compound; space group; system; method; remark; result
GaIn₂Se₂S; P3m1; P = 1.5 GPa; r2SCAN+D3(BJ); -; hole mass (harmonic mean over directions) 0.257 m_e
Zn₂Na₂O₃; P2₁/c; free holes; r2SCAN + SOC; -; "Seebeck coefficient at 600 K (doping 1e+18 per cm³) 656 μV/K; Seebeck coefficient at 600 K (doping 1e+19 per cm³) 459 μV/K; Seebeck coefficient at 600 K (doping 1e+20 per cm³) 272 μV/K; Seebeck coefficient at 600 K (doping 1e+21 per cm³) 131 μV/K"
K2NiF6; Fm-3m; (110) surface, 11.4 Å film; HISS; doubtful: it includes the strain energy of another functional's geometry; surface energy 0.2 J/m2
Au₃RhTiHf; P4mm; -; PBEsol; -; density of states within about 0.2 eV of the Fermi level 0.727 states/eV per atom
FeSb₃P₆O₂₄; R3; -; r2SCAN+U; -; "mean Bader charge (Fe) 2.12 e; mean Bader charge (Sb) 3.31 e; mean Bader charge (P) 3.91 e; mean Bader charge (O) -1.48 e"
In₂Zn₂RbF₇; R32; -; HSE06; -; calculated band gap 2.1 eV
Cu₂GeTe₃(101) slab; Imm2; top layer 2 Cu, then Ge; r2SCAN+rVV10; -; work function 4.6 eV
BiGa₂Sm₅; I4/mcm; -; r2SCAN; 4f moments left out; "largest atomic moment 0.07 μB; magnetisation 0.00 T; size of the spin polarisation at Fermi level 0.00 %"